r2SCAN meta-GGA gives α-MoTe₂ a large-polaron binding energy for holes of 3 meV and an electron Fröhlich polaron binding energy of 2 meV. r2SCAN meta-GGA gives tetragonal Cu₂InBS₄ (I4̄) a large-polaron binding energy for holes of 25 meV and an electron Fröhlich polaron binding energy of 11 meV.